Simulation summary

NbTaRb2O6 (R3m, #160) by r2SCAN meta-GGA => cell volume (hexagonal axes) 404.4 Å³, number of atoms in the cell 30
GaIn2AsSb2 (P3m1, #156) by PBE+D3(BJ) => conventional cell volume (Z = 1) 183.4 Å³
L21 InAu2Er by r2SCAN meta-GGA => conventional cell volume 328.0 Å³, number of atoms in the cell 16
WSc3O (Pm-3m, #221) by SCAN+rVV10 => conventional cell volume (Z = 1) 81.47 Å³